CdClF [#166]; r2SCAN+rVV10; unit-cell volume (hexagonal axes, Z = 6) 337.1 Å³
B2 CoAl [#221]; r²SCAN; unit-cell volume (Z = 1) 22.45 Å³
L10 FePt [#123]; r2SCAN+rVV10; unit-cell volume (Z = 1) 27.49 Å³
TaMoIr2Co4 [#38]; PBEsol; unit-cell volume (16 atoms) 200.3 Å³
InPd4BiSb2 [#1]; PBEsol; unit-cell volume (Z = 2) 327.0 Å³; volume per atom 20.44 Å³
MgO [#225]; PET-OMAD-S (machine-learned potential); unit-cell volume (Z = 4) 75.06 Å³
ThReBN [#129]; r²SCAN; unit-cell volume (8 atoms) 112.0 Å³
MnNiSi [P63/mmc]; PET-OMat-S (machine-learned potential); unit-cell volume (6 atoms) 68.95 Å³
Nb2C [#164]; r²SCAN; unit-cell volume (Z = 1) 42.37 Å³
half-Heusler ScNiSb [#216]; LDA; unit-cell volume 211.8 Å³; number of formula units Z 4
MgZnO2 [#156]; PET-OMat-S+D3(BJ) (machine-learned potential); unit-cell volume 48.04 Å³; number of formula units Z 1
Pb2HfSnO6 [#25]; PBEsol (remark: doubtful); unit-cell volume 139.1 Å³; number of atoms in the cell 10
gamma-PbGe4O9; r²SCAN; unit-cell volume (28 atoms) 357.0 Å³; volume per atom 12.75 Å³
CuAu-ordered InGaSb2; PBEsol; unit-cell volume 126.2 Å³; number of formula units Z 1; volume per atom 31.55 Å³
Ba2RuC18H18Cl6 [P-3]; r2SCAN+rVV10; unit-cell volume (45 atoms) 503.5 Å³
phenacite (Be2SiO4); revPBE; unit-cell volume (hexagonal axes) 1160 Å³; number of atoms in the cell 126; volume per atom 9.210 Å³
Ag6Si2O7 [P2/c]; HSE06; unit-cell volume 419.4 Å³; number of formula units Z 2
TiNbN2 [#187]; PBEsol; unit-cell volume 40.08 Å³; number of formula units Z 1
Nb3C [#63]; PET-OMat-S (machine-learned potential); unit-cell volume (16 atoms) 235.0 Å³
Co6ZnGeC2 [#123]; LDA; unit-cell volume (10 atoms) 97.46 Å³; volume per atom 9.746 Å³
Ti2VSi2Ge [Cmmm]; HSE06; unit-cell volume 171.0 Å³; number of formula units Z 2
antifluorite Li2Te [Fm-3m]; r2SCAN+D3(BJ); unit-cell volume 270.1 Å³; number of atoms in the cell 12
Ni4Pt2GeSi5 [Pm]; SevenNet-0 (machine-learned potential); unit-cell volume 156.9 Å³; number of formula units Z 1
K13Sc24S40 [#156]; r2SCAN+rVV10; unit-cell volume 1729 Å³; number of formula units Z 1; volume per atom 22.46 Å³
AuCuBi2O2S2 [#115]; MACE-MPA-0+D3(BJ) (machine-learned potential); unit-cell volume 133.8 Å³; number of formula units Z 1
AuCuSn8 [C222]; vdW-DF-cx; unit-cell volume (20 atoms) 500.5 Å³
MnTaO3F [#31]; r2SCAN+U; unit-cell volume (12 atoms) 146.6 Å³; volume per atom 12.22 Å³
LuNiC2 [#38]; PBEsol; unit-cell volume (Z = 2) 89.44 Å³
tetragonal garnet CaGeO3; r²SCAN; unit-cell volume 1938 Å³; number of formula units Z 32
Mn6FeGaC2 [Fm-3m]; r²SCAN (remark: doubtful); unit-cell volume (40 atoms) 491.3 Å³; volume per atom 12.28 Å³
Cs2Fe4GeO9 [#5]; PBE+U; unit-cell volume 671.7 Å³; number of formula units Z 2
InN [#194]; r²SCAN; unit-cell volume (4 atoms) 51.85 Å³